Calculated properties

Task: estimate the DFT-PBEsol result for Pt5Mn [P4/mmm] (remark: not the ground state).
Answer: transverse speed of sound in a polycrystal 1.997 km/s and elastic Debye temperature 273.1 K

Q: What does SevenNet-l3i5 (machine-learned potential) give for Na2LiNb3Rh3In3 [Imm2] (remark: doubtful: it relaxed to a cell whose proportions differ from the given one's by over 8%)?
A: The transverse speed of sound in a polycrystal is 1.813 km/s and the elastic Debye temperature is 236.1 K.

Task: estimate the PET-MAD-S 1.6+D3(BJ) (machine-learned potential) result for Ca8BiSbTe4Br2 [C222].
Answer: transverse speed of sound in a polycrystal 2.394 km/s and elastic Debye temperature 250.3 K

Task: estimate the MACE-MPA-0 (machine-learned potential) result for ZrScRu2Co4C2 [I4/mmm].
Answer: transverse speed of sound in a polycrystal 3.217 km/s and elastic Debye temperature 467.4 K

Q: What does DFT-PBEsol give for Li2InAlS2Se2 [P1]?
A: The transverse speed of sound in a polycrystal is 2.198 km/s and the elastic Debye temperature is 259.1 K.